{"compound": "YScIr", "space_group": "Pnma", "method": "DFT (r2SCAN)", "ε″ (interband, 0.5 eV)": 57, "ε″ (interband, 0.75 eV)": 32, "ε″ (interband, 1 eV)": 28, "ε″ (interband, 1.25 eV)": 22, "ε″ (interband, 1.5 eV)": 25, "ε″ (interband, 2 eV)": 15}
{"compound": "Au2Y4Zn", "space_group": "R-3m", "method": "DFT (r2SCAN)", "ε″ (interband, 3 eV)": 8.1, "ε″ (interband, 5 eV)": 5.7}
{"compound": "CuRhSn4", "space_group": "I4/mcm", "method": "DFT (r2SCAN)", "ε″ (interband, 3 eV)": 19, "ε″ (interband, 5 eV)": 9.1}
{"compound": "SbSe4Te", "space_group": "P2/m", "method": "r2SCAN+rVV10", "ε″ (interband, 0.5 eV)": 11, "ε″ (interband, 0.75 eV)": 15, "ε″ (interband, 1 eV)": 3.1, "ε″ (interband, 1.25 eV)": 3.9, "ε″ (interband, 1.5 eV)": 5.4, "ε″ (interband, 2 eV)": 13}
{"compound": "Bi3SnTe4Y8", "space_group": "R-3m", "method": "r2SCAN+rVV10", "ε″ (interband, 3 eV)": 9.1, "ε″ (interband, 5 eV)": 9.0}
{"compound": "TaPd9Sb2", "space_group": "P4/mmm", "method": "DFT (r2SCAN)", "ε″ (interband, 3 eV)": 16, "ε″ (interband, 5 eV)": 7.5}
{"compound": "Sc3CBi", "space_group": "Pm-3m", "method": "DFT (r2SCAN)", "ε″ (interband, 3 eV)": 8.8, "ε″ (interband, 5 eV)": 9.0}
{"compound": "B2 FeRh", "method": "DFT (r2SCAN)", "ε″ (interband, 0.5 eV)": 15, "ε″ (interband, 0.75 eV)": 19, "ε″ (interband, 1 eV)": 22, "ε″ (interband, 1.25 eV)": 19, "ε″ (interband, 1.5 eV)": 20, "ε″ (interband, 2 eV)": 25}
{"compound": "CuNbPd", "space_group": "I4mm", "method": "DFT (r2SCAN)", "ε″ (interband, 0.5 eV)": 108, "ε″ (interband, 0.75 eV)": 68, "ε″ (interband, 1 eV)": 49, "ε″ (interband, 1.25 eV)": 37, "ε″ (interband, 1.5 eV)": 30, "ε″ (interband, 2 eV)": 19}
{"compound": "CuMo5Nb6", "space_group": "Immm", "method": "DFT (r2SCAN)", "ε″ (interband, 3 eV)": 21, "ε″ (interband, 5 eV)": 16}
{"compound": "ThAu2Hg", "space_group": "Fm-3m", "method": "DFT (r2SCAN)", "ε″ (interband, 0.5 eV)": 73, "ε″ (interband, 0.75 eV)": 59, "ε″ (interband, 1 eV)": 39, "ε″ (interband, 1.25 eV)": 14, "ε″ (interband, 1.5 eV)": 11, "ε″ (interband, 2 eV)": 5.9}
{"compound": "NbSnV2", "space_group": "P4/mmm", "method": "DFT (r2SCAN)", "ε″ (interband, 0.5 eV)": 43, "ε″ (interband, 0.75 eV)": 26, "ε″ (interband, 1 eV)": 33, "ε″ (interband, 1.25 eV)": 28, "ε″ (interband, 1.5 eV)": 34, "ε″ (interband, 2 eV)": 30}
{"compound": "IrPt2Ti", "space_group": "P4/mmm", "method": "DFT (r2SCAN)", "ε″ (interband, 3 eV)": 34, "ε″ (interband, 5 eV)": 7.2}
{"compound": "Ba2BiO6Pt", "space_group": "Fm-3m", "method": "DFT (r2SCAN)", "ε″ (interband, 0.5 eV)": 11, "ε″ (interband, 0.75 eV)": 4.5, "ε″ (interband, 1 eV)": 1.1, "ε″ (interband, 1.25 eV)": 0.32, "ε″ (interband, 1.5 eV)": 0.66, "ε″ (interband, 2 eV)": 2.4}
{"compound": "Sn", "space_group": "I41/amd", "method": "DFT (r2SCAN)", "ε″ (interband, 3 eV)": 5.6, "ε″ (interband, 5 eV)": 2.7}
{"compound": "Mg5Y", "space_group": "P6/mmm", "method": "DFT (r2SCAN)", "ε″ (interband, 0.5 eV)": 53, "ε″ (interband, 0.75 eV)": 55, "ε″ (interband, 1 eV)": 29, "ε″ (interband, 1.25 eV)": 26, "ε″ (interband, 1.5 eV)": 29, "ε″ (interband, 2 eV)": 25}